Task: estimate the DFT (r2SCAN) result for LiPd3In4 (space group Im-3m).
Answer: ωln 8.1 meV, clean-limit London penetration depth (r2SCAN) 40 nm, r2SCAN superconducting coherence length in the clean limit 1056 nm and electron–phonon coupling constant times mean square phonon energy in r2SCAN 74 meV²

Q: What does DFT (r2SCAN) give for Rh2TiHf3 (space group P4mm, No. 99)?
A: The bulk elastic modulus is 160 GPa.